Simulation summary

Task: estimate the r²SCAN result for monoclinic LaCN2Br (space group P2_1/m, #11).
Answer: S_vib(50 K) 12.0 J/(mol K), S_vib(100 K) 40.0 J/(mol K), S_vib(200 K) 88.0 J/(mol K), S_vib(298 K) 123.0 J/(mol K), S_vib(600 K) 194.0 J/(mol K) and S_vib(1000 K) 252.0 J/(mol K)